First-principles data

* C$_2$NbZr [R$\bar{3}$m]: PBE unit cell volume (hexagonal axes) 144.3 Å³, number of atoms in the cell 12, volume per atom 12.02 Å³
* MoZr$_7$ [P4/mmm]: SevenNet-0 (machine-learned potential) unit cell volume 180.2 Å³, number of atoms in the cell 8